compound; symmetry; case; functional; remark; result
Ti2Cu3; P4/nmm; -; DFT-r2SCAN; -; "free-carrier plasma energy without interband screening 3.03 eV; minimum unscreened ħω_p over polarizations 1.68 eV; lowest plasmon energy 14.60 eV; solar absorptivity of the opaque material 46 %; visible light transmittance of a 10 nm film 21 %; width of the energy range where the principal components of Re ε differ in sign 0.00 eV"
CaV2O6; C2/m; S substituting for O (site 1 of 3), 1 in 36; r2SCAN+rVV10; -; substitutional energy 2.83 eV
ordered Si1.5Ge0.5C; Cmc21; -; SCAN+rVV10; -; effective mass of electrons 0.30 m_0
La4Te7; P-42m; -; r2SCAN+rVV10; -; enthalpy of formation -1.74 eV/atom
Cs3CoCl7; P21/c; -; r2SCAN+U+rVV10; -; "m_e* (DOS) 3.7 m_0; electron effective density of states (Nc) at 300 K 1.8e+20 per cm³; energy separation to the next conduction band of the same spin 0.00 eV; energy of the opposite-spin conduction band minimum above the CBM 1.12 eV; hole effective mass m_p* 5.6 m_0; hole density-of-states effective mass 2.9 m_0"
NaHoS2; R-3m; -; DFT-r2SCAN; 4f levels left out; "energy above the convex hull 0.0 meV atom⁻¹; D_calc 4.69 g/cm^3"
Pnma La2TiO5(001) on I-42d CuInS2(110); -; -; r2SCAN+rVV10 with HSE06 band edges; -; "valence band offset ΔE_v (positive if lower in the substrate) -2.46 eV; conduction band offset ΔE_c (positive if lower in the substrate) 1.45 eV"
LaCaNi4In2; P-6m2; -; DFT-PBEsol; -; bulk resistivity at room temperature 20.6 uOhm cm
RhIrPdPt; R3m; -; DFT-r2SCAN; -; "Rh 4d partial density of states at the Fermi level per eV per Rh atom 1.52; Ir 5d partial density of states at the Fermi level per eV per Ir atom 1.19; Pd 4d partial density of states at the Fermi level per eV per Pd atom 1.05; Pt 5d partial density of states at the Fermi level per eV per Pt atom 1.13"
Rb2Zn3F8; R-3m; -; r2SCAN+rVV10; -; enthalpy of formation -2.72 eV/atom
Ca2PdAg; P4/mmm; -; DFT-r2SCAN; -; "C11 79.3 GPa; C12 35.6 GPa; C13 35.2 GPa; C33 69.5 GPa; C44 23.5 GPa; C66 22.8 GPa"
CoMnS3; P-1; -; DFT-r2SCAN; -; "C45 -2.9 GPa; C46 -2.0 GPa; C56 -12.4 GPa"
RbPt3; Pmmn; -; DFT-r2SCAN; -; "spectral reflectance R(λ) at 450 nm 55 %; spectral reflectance R(λ) at 550 nm 56 %; spectral reflectance R(λ) at 633 nm 56 %; spectral reflectance R(λ) at 650 nm 56 %"
AgZnF4; P21/c; -; DFT-r2SCAN; -; "energy above the convex hull 29 meV atom⁻¹; energy of cohesion 3.24 eV/atom; D_calc 5.36 g/cm^3"
sillimanite (Al2SiO5); Pnma; interstitial O; DFT-HSE06; -; "transition level ε(−/2−) measured from the VBM 3.41 eV; transition level ε(−/2−) measured down from the CBM 3.67 eV"
GaAl2As3; I-4m2; +1.2% biaxial strain in the (110) plane; DFT-r2SCAN; -; "min. optical phonon freq. at Γ (imag. as negative) 80.67 cm^-1; mean κ_lat (T = 300 K) 42.13 W m-1 K-1; lattice thermal conductivity κ_⊥ (normal to c) at 300 K 46.41 W m-1 K-1; orientation-averaged phonon thermal conductivity at 300 K for isotopically pure material 42.77 W m-1 K-1"